DFT results

Calculations on Mg2ZrGeO6 (R3) with AM05 yield a unit-cell volume (hexagonal axes, 30 atoms) of 321.9 Å³. With PBEsol+D3(BJ), we obtain for HgTe (F-43m) a unit cell volume of 266.6 Å³, a number of atoms in the cell of 8 and a volume per atom of 33.33 Å³. Calculations on V2PtN (P63/mmc) with DFT-r2SCAN yield a cell volume V of 92.72 Å³, a number of formula units Z of 2 and a volume per atom of 11.59 Å³. Calculations on Co2Ni2GeSi3 (Pm) with SevenNet-0 (machine-learned potential) yield a unit-cell volume of 98.57 Å³, a number of formula units Z of 1 and a volume per atom of 12.32 Å³.